{"formula": "ZrSiO4", "sg": "P321", "xc": "DFT-PBEsol", "cell volume [Å³]": 245.8, "number of atoms in the cell": 12}